{"compound": "tetragonal ScVO₄ (100)/trigonal Pd₃P₂S₈ (0001) heterointerface", "method": "r²SCAN+rVV10 with HSE06 band edges", "valence band offset of ScVO₄ with respect to Pd₃P₂S₈ [eV]": -1.14, "conduction band offset of ScVO₄ with respect to Pd₃P₂S₈ [eV]": 0.473}
{"compound": "Ba₂CaIrO₆", "space_group": "Fm3̄m, cubic", "system": "neutral missing oxygen atom (v_{O}), O-rich limit", "method": "r²SCAN", "E_form [eV]": 3.26}